1. Sb5O7I in Pnn2: HSE06 net spin moment 0.00 μ_B/atom
2. monoclinic ZnFe$_{2}$Cl$_{8}$ in No. 12: r2SCAN+U+rVV10 net spin moment 0.00 μ_B/atom
3. Mg3MnO4 in Pm-3m: r2SCANh net spin moment 0.00 μ_B/atom
4. monoclinic Ni$_{2}$MnFe in No. 5: r2SCAN net spin moment 2.04 μ_B/atom
5. cubic Rb$_{2}$MnCl$_{6}$ in No. 225: r2SCAN+U+rVV10 net spin moment 0.00 μ_B/atom
6. trigonal SrAlGeH in No. 156: r2SCAN net spin moment 0.00 μ_B/atom
7. orthorhombic Lu$_{2}$Ni$_{2}$O$_{7}$ in No. 74: r2SCAN+U net spin moment 0.00 μ_B/atom
8. monoclinic Co$_{3}$Ga$_{2}$SnGe in No. 15, FM: r2SCAN+rVV10 net spin moment 0.24 μ_B/atom
9. monoclinic Ca$_{2}$TiVO$_{6}$ in No. 11: r2SCAN+U net spin moment 0.00 μ_B/atom
10. tetragonal B$_{2}$SbP in No. 122: r2SCAN net spin moment 0.00 μ_B/atom
11. monoclinic PdCrSe$_{4}$ in No. 10, FM: HSE06 net spin moment 0.45 μ_B/atom
12. hexagonal KAmO$_{2}$(CO$_{3}$) in No. 194: r2SCAN net spin moment 0.00 μ_B/atom
13. orthorhombic Ti$_{2}$TaPd$_{3}$ in No. 65: r2SCAN net spin moment 0.00 μ_B/atom
14. Ba3CaIr2O9 in C2/c: r2SCAN net spin moment 0.00 μ_B/atom
15. cubic ordered In$_{0.75}$Ga$_{0.25}$P in No. 215: r2SCAN+rVV10 net spin moment 0.00 μ_B/atom
16. orthorhombic MnFeO$_{2}$(OH) in No. 33: r2SCAN+U+rVV10 net spin moment 0.00 μ_B/atom